Calculated properties

BeHgZnTe3 (Imm2) by HSE06 → calculated lowest direct band-gap energy E$_{dir}$ 1.639 eV
Li$_{4}$SiGeS$_{6}$ (Cm, monoclinic), (001)-plane biaxial strain: +3%, cell clamped out of plane by RS-DDH → calculated lowest direct band-gap energy E$_{dir}$ 2.939 eV
Tl2TeCl4Br2 (I4/mmm) by PBEsol → calculated lowest direct band-gap energy E$_{dir}$ 2.338 eV
Tl$_{3}$NaBr$_{4}$ (Cmmm, orthorhombic), uniaxial ε_[010] = +3%, ε$_{⊥}$ = 0 by LDA → calculated lowest direct band-gap energy E$_{dir}$ 1.981 eV
Ba$_{2}$Te$_{2}$SeS (P1, triclinic), biaxially strained by +2.4% in the (001) plane by HSE06 → calculated lowest direct band-gap energy E$_{dir}$ 1.585 eV, ΔE vs. the undeformed cell 6.148 meV per atom, average in-plane normal stress (+ tensile, − compressive) 1.072 GPa
Sr$_{2}$SeI$_{2}$ (P$\bar{3}$m1, trigonal) by r2SCAN+D3(BJ) → calculated lowest direct band-gap energy E$_{dir}$ 3.911 eV
Hg$_{2}$MgSe$_{3}$ (Cmc2$_{1}$, orthorhombic) by evGW@r2SCAN → calculated lowest direct band-gap energy E$_{dir}$ 1.107 eV
K$_{2}$TeAt$_{6}$ (I4/m, tetragonal) by r2SCAN → calculated lowest direct band-gap energy E$_{dir}$ 1.488 eV
Sr$_{6}$SeTe$_{5}$ (C2/m, monoclinic) by r2SCAN0 → calculated lowest direct band-gap energy E$_{dir}$ 3.934 eV
LiO2Cl (Cmcm) by r2SCANh → calculated lowest direct band-gap energy E$_{dir}$ 4.630 eV
tetragonal GaAgS$_{2}$ by HSE06 → calculated lowest direct band-gap energy E$_{dir}$ 2.270 eV, directional harmonic mean hole mass ⟨1/m$_{h}$*⟩⁻¹ 0.566 mₑ [measured: band gap 2.62 eV (298 K)]
MgHgSeTe (R3m, rhombohedral) by vdW-DF-cx (remark: doubtful: the gap is so narrow that the bands may be crossed or inverted) → calculated lowest direct band-gap energy E$_{dir}$ 0.086 eV
AgCaSbO$_{4}$ (I$\bar{4}$, tetragonal) by PBEsol → calculated lowest direct band-gap energy E$_{dir}$ 1.094 eV
Sn6SSeTe4 (Cm) by HSE06 → calculated lowest direct band-gap energy E$_{dir}$ 0.305 eV
SnSi$_{3}$ (Pmmn, orthorhombic), under uniaxial strain of -1.5% in the [010] direction by r2SCAN → calculated lowest direct band-gap energy E$_{dir}$ 0.586 eV
AlGa$_{3}$P$_{4}$ (P$\bar{4}$m2, tetragonal), biaxially strained by +1.5% in the (001) plane by DD-r2SCANH → calculated lowest direct band-gap energy E$_{dir}$ 2.167 eV
SrSnS2 (P21/m) by r2SCAN+D3(BJ)-ATM → calculated lowest direct band-gap energy E$_{dir}$ 0.463 eV
Ni$_{2}$La$_{2}$O$_{5}$ (P4$_{2}$/m, tetragonal) by r2SCAN → calculated lowest direct band-gap energy E$_{dir}$ 1.098 eV
Sn$_{2}$O$_{3}$ (R$\bar{3}$, rhombohedral), biaxially strained by +1.2% in the (0001) plane by r2SCAN → calculated lowest direct band-gap energy E$_{dir}$ 2.898 eV
Zn$_{4}$CdSe$_{4}$Te (Imm2, orthorhombic) by PBEsol+U → calculated lowest direct band-gap energy E$_{dir}$ 0.711 eV
Mg$_{2}$BaO$_{3}$ (Immm, orthorhombic), (100)-plane biaxial strain: +1.6%, cell clamped out of plane by SG4 → calculated lowest direct band-gap energy E$_{dir}$ 3.124 eV
ZnCd$_{3}$S$_{4}$ (R3m, rhombohedral) by rMS-RPBEl → calculated lowest direct band-gap energy E$_{dir}$ 1.580 eV
Al$_{3}$InP$_{3}$Sb (R3m, rhombohedral), (11$\bar{2}$0) face, 4.1 Å slab by HSEsol → calculated lowest direct band-gap energy E$_{dir}$ 2.600 eV
Al$_{3}$Ga$_{4}$As$_{3}$Sb$_{4}$ (R3m, rhombohedral), at the lattice parameters of Ga$_{4}$Al$_{3}$P$_{3}$Sb$_{4}$ by HSEsol → calculated lowest direct band-gap energy E$_{dir}$ 0.404 eV
InGeTe$_{3}$ (P$\bar{3}$1m, trigonal), sheet, 4 monolayers by SG4 → calculated lowest direct band-gap energy E$_{dir}$ 0.531 eV
Ge$_{2}$N$_{2}$O (Cmc2$_{1}$, orthorhombic), biaxially strained by +0.8% in the (001) plane by DD-RSH-CAM → calculated lowest direct band-gap energy E$_{dir}$ 5.755 eV
InAl3P2As2 (Amm2), +3.6% uniaxial strain along [100] by WC → calculated lowest direct band-gap energy E$_{dir}$ 1.246 eV
AlIn$_{3}$PAs$_{3}$ (Pmm2, orthorhombic), under 2 GPa pressure by HSE06 → calculated lowest direct band-gap energy E$_{dir}$ 1.200 eV
C2N2S (Pbca), +1% biaxial strain in the (100) plane by HSE06+D3(BJ) → calculated lowest direct band-gap energy E$_{dir}$ 4.975 eV
Cu4CdHgBr8 (Amm2) by r2SCAN+D3(BJ) → calculated lowest direct band-gap energy E$_{dir}$ 0.632 eV
Ag$_{3}$ScAs$_{2}$O$_{8}$ (C2/m, monoclinic), under 4 GPa pressure by vdW-DF-C09 → calculated lowest direct band-gap energy E$_{dir}$ 1.269 eV
hexagonal H$_{4}$NF, under 12 GPa pressure by HSE06 → calculated lowest direct band-gap energy E$_{dir}$ 8.244 eV